{"formula": "β-BaCu4S3", "xc": "HSE06 + SOC", "intrinsic carrier concentration at 600 K [cm^-3]": 5.5e+15, "intrinsic carrier concentration at 900 K [cm^-3]": 1.8e+17}
{"formula": "kesterite Ag2ZnSiSe4", "case": "P replacing Si (P_Si), optimal growth conditions for forming the defect", "xc": "r2SCAN with HSE06 band edges", "formation energy (charge +1, Fermi level at VBM) [eV]": -0.17, "formation energy (charge 0, Fermi level at VBM) [eV]": 1.25, "formation energy (charge -1, Fermi level at VBM) [eV]": 2.90}
{"formula": "Fe8Ir", "sg": "I4/mmm", "case": "(110) slab, 12.1 Å thick layer", "xc": "N12", "average DOS within approximately ±0.2 eV of the Fermi level [states/eV per atom]": 0.911, "spin polarisation in the vicinity of the Fermi level [%]": -14.19, "maximum spin magnetic moment on a single atom [μB]": 2.711}
{"formula": "Ca4Bi2O", "sg": "P21/m", "xc": "r2SCAN shifted to the HSE06 gap + SOC", "refractive index in the long-wavelength limit": 3.77, "ion-clamped dielectric constant": 14.2, "optical constant n at 589 nm": 3.66, "birefringence Δn at long wavelengths": 0.547, "birefringence at 589 nm": 0.282, "direct absorption onset at α = 1 μm⁻¹ [eV]": 0.19}
{"formula": "Ba2Er2O5", "sg": "C2/m", "case": "+2.25% (010) biaxial strain", "xc": "mBEEF", "maximum spin magnetic moment on a single atom [μB]": 2.777}
{"formula": "CeYbAgTe3", "sg": "Cmcm", "xc": "r2SCAN+rVV10", "energy of cohesion [eV per atom]": 4.18, "density ρ [g/cc]": 7.35, "SOC-corrected formation energy [eV per atom]": -1.292}
{"formula": "Sr6CaZr(BO3)6", "sg": "R-3", "case": "Zr-site vacancy (V_Zr)", "xc": "HSE06 hybrid DFT", "(−3/−4) charge transition level above the VBM [eV]": 1.89, "(−3/−4) charge transition level below the CBM [eV]": 4.19}
{"formula": "boron monosulfide", "sg": "C2/m", "xc": "HSE06 hybrid DFT", "calculated smallest valence-to-conduction band separation at the same k-point [eV]": 3.02}